DFT results

Calculations on Hf2MoGa (P4/mmm, no. 123) with r²SCAN yield a distance to the convex hull of 52 meV/atom, a cohesive energy per atom of 5.64 eV atom⁻¹, a DOS(E_F) of 0.44 per eV per atom, a bare Sommerfeld coefficient of 4.16 mJ/(mol K²), a density of 12 g/cm^3 and a formation energy with SOC of -0.346 eV atom⁻¹.
With r²SCAN, we obtain for Cu2InSeS2 (Cc, no. 9) a distance to the convex hull of 5 meV/atom, a cohesive energy per atom of 3.61 eV atom⁻¹, a DOS(E_F) of 0.48 per eV per atom, a bare Sommerfeld coefficient of 6.84 mJ/(mol K²) and a density of 5.13 g/cm^3.
With r²SCAN, we obtain for CaRu2Ga2C (P4/mmm, no. 123) a distance to the convex hull of 0.0 meV/atom, a cohesive energy per atom of 5.04 eV atom⁻¹, a DOS(E_F) of 0.22 per eV per atom, a bare Sommerfeld coefficient of 3.18 mJ/(mol K²) and a density of 7.04 g/cm^3.
Calculations on CaAg2 (Cmcm, no. 63) with r²SCAN yield a distance to the convex hull of 27 meV/atom, a cohesive energy per atom of 2.86 eV atom⁻¹, a DOS(E_F) of 0.42 per eV per atom, a bare Sommerfeld coefficient of 2.97 mJ/(mol K²) and a density of 6.22 g/cm^3.
Calculations on ZrAuGaAl (Pmmm, no. 47) with r²SCAN yield a distance to the convex hull of 46 meV/atom, a cohesive energy per atom of 4.47 eV atom⁻¹, a DOS(E_F) of 0.38 per eV per atom, a bare Sommerfeld coefficient of 3.56 mJ/(mol K²), a density of 9.17 g/cm^3 and a formation energy with SOC of -0.595 eV atom⁻¹.
Calculations on Pr7BBr12 (R-3, no. 148) with r2SCAN+rVV10 yield a distance to the convex hull of 12 meV/atom, a DOS(E_F) of 0.22 per eV per atom, a bare Sommerfeld coefficient of 10.4 mJ/(mol K²), a density of 5.02 g/cm^3 and a M_tot (excl. 4f) of 2.07 μB per formula unit.
With r2SCAN+rVV10, we obtain for K2HgSnSb2 (P3m1, no. 156) a distance to the convex hull of 51 meV/atom, a cohesive energy per atom of 2.33 eV atom⁻¹, a DOS(E_F) of 0.012 per eV per atom, a bare Sommerfeld coefficient of 0.18 mJ/(mol K²), a density of 5.02 g/cm^3 and a formation energy with SOC of -0.406 eV atom⁻¹.
With r2SCAN+rVV10, we obtain for LaYPSe (R3m, no. 160) a distance to the convex hull of 16 meV/atom, a cohesive energy per atom of 5.80 eV atom⁻¹, a DOS(E_F) of 0.36 per eV per atom, a bare Sommerfeld coefficient of 3.40 mJ/(mol K²) and a density of 5.51 g/cm^3.